First-principles data

Crystal  Space group  Functional  Result
CrRu2Zn2  I4/mmm, #139  GGA-PBEsol  conventional cell volume (10 atoms) 129.9 Å³
LiAgScAlSe4  C2, #5  GGA-PBEsol  unit cell volume (16 atoms) 395.3 Å³
Sr2TiSnO6  Fm-3m, #225  GGA-PBE  cell volume V 522.4 Å³; number of atoms in the cell 40
SrRuRhSi2  I-4m2, #119  GGA-PBEsol  conventional cell volume (Z = 2) 175.7 Å³
Bi-I  -  GGA-PBEsol  conventional cell volume (hexagonal axes, 6 atoms) 206.5 Å³
Cs5F4Cl  C2/m  GGA-PBEsol  unit cell volume (Z = 2) 582.2 Å³
TaNbN  P4/nmm  r²SCAN  cell volume V (Z = 2) 79.38 Å³
Hf3Ru4Al  R-3m, #166  r²SCAN  unit-cell volume (hexagonal axes, 24 atoms) 383.5 Å³
KSiB3  R-3m  r²SCAN  conventional cell volume (hexagonal axes, 30 atoms) 387.0 Å³
Ca2Li2SeTeF2  P4mm, #99  DFT-LDA  volume of the unit cell (Z = 1) 137.9 Å³; volume per atom 17.24 Å³
NaAgGeO3  P212121  r²SCAN  volume of the unit cell (24 atoms) 345.8 Å³; volume per atom 14.41 Å³
Mg8TaNb3O18  P3, #143  HSE  cell volume 321.4 Å³; number of formula units Z 1